P4Pd4TiZr2 (space group Pm, #6)
functional: r²SCAN
formation energy: -1.0 eV/atom

FeKNp2S4 (space group Cmcm, #63)
functional: r²SCAN
formation energy: -1.7 eV/atom

CuMo (space group Pmma, #51)
functional: GGA-PBEsol
formation energy: 0.2 eV/atom

C2LaPa (space group R-3m, #166)
functional: r²SCAN
formation energy: -0.4 eV/atom

AsMgPSn (space group I212121, #24)
functional: r²SCAN
formation energy: -0.4 eV/atom

Ba2Cl7Gd (space group P21/c, #14)
functional: r2SCAN+rVV10
formation energy: -2.9 eV/atom

VSb3O7 (space group P-1)
functional: r2SCAN+rVV10
formation energy: -1.8 eV/atom

PdPtSb4 (space group P21/c, #14)
functional: r²SCAN
formation energy: -0.4 eV/atom

NiPdTe (space group P21/m, #11), treated as non-magnetic
functional: r²SCAN
formation energy: -0.2 eV/atom

B2FeIr5Mg2 (space group P4/mbm, #127)
functional: r²SCAN
formation energy: -0.5 eV/atom

Co2SbZn (space group P-3m1, #164)
functional: r²SCAN
formation energy: 0.1 eV/atom

FeIn3 (space group P42/mnm, #136)
functional: SCAN
remark: doubtful: it includes the strain energy of another functional's geometry
formation energy: 0.1 eV/atom

Ga2MgRh3 (space group P-3m1, #164)
functional: r²SCAN
formation energy: -0.8 eV/atom

GeLiRuTa (space group F-43m, #216)
functional: rMS-RPBEl
formation energy: -0.4 eV/atom

Al6TeSe5 (space group C2/m)
functional: GGA-PBEsol
formation energy: -0.4 eV/atom

Co7NiPd2 (space group P3m1, #156)
functional: GGA-PBEsol
formation energy: 0.1 eV/atom